Calculated properties

* Sr2Au3Sn4Ge (C222, No. 21), Ag_Au (5-fold site), substitution level 1/9: r2SCAN density of states within about 0.4 eV of the Fermi energy 0.329 states/eV per atom
* Ge3Bi2Te6 (R3m, No. 160), uniaxially strained by +1.5% along [11-20], zero transverse strain: r2SCAN+rVV10 density of states within about 0.4 eV of the Fermi energy 0.223 states/eV per atom, strain energy Es 1.456 meV per atom, uniaxial stress (tension positive) 1.025 GPa
* 4H-NbSe2 (P-6m2, No. 187), Rh_Nb (site 2 of 3), substitution level 1/12: GFN1-xTB (tight binding) density of states within about 0.4 eV of the Fermi energy 0.905 states/eV per atom
* Ru2NiCuAl2 (P4mm), neutral Ni-on-Al antisite (8-fold site), 24-atom cell: PBEsol density of states within about 0.4 eV of the Fermi energy 0.904 states/eV per atom
* NbV2In (P4/mmm, No. 123): r2SCAN density of states within about 0.4 eV of the Fermi energy 0.796 states/eV per atom, highest phonon frequency at q = 0 for the cell used in the calculation 284.4 cm^-1, Nb3In–V3In mixing energy (P4/mmm endmembers as reference) 41.44 meV per atom
* Sr6Ir3Zn2Cd (Cm, No. 8): r2SCAN density of states within about 0.4 eV of the Fermi energy 0.572 states/eV per atom, arithmetic mean of the Voigt and Reuss shear moduli 9.40 GPa, Young's modulus (Voigt–Reuss–Hill average) 25.13 GPa, highest phonon frequency at q = 0 for the cell used in the calculation 210.7 cm^-1, Poisson's ratio νH in the Hill approximation 0.337, polycrystalline P-wave velocity 2.633 km s⁻¹
* Sr2YO3 (P-3m1, No. 164), 33% unlike-species pairs, P-3m1 ordering: SCAN+rVV10 density of states within about 0.4 eV of the Fermi energy 0.226 states/eV per atom
* Ba4Ge2O (P2_1/m, No. 11), As_Ge (site 2 of 2), 12.5% As-doped: PBEsol density of states within about 0.4 eV of the Fermi energy 0.398 states/eV per atom